Pt2MnAl (space group I4/mmm)
functional: DFT-r2SCAN
pressure coefficient dω/dp of the highest optical phonon: 2.7 cm-1/GPa
mode gamma of the highest-energy phonon: 1.72
lowest mode Grüneisen parameter γ_i, excluding modes below 50 cm-1: 1.72
volumetric elastic modulus: 190 GPa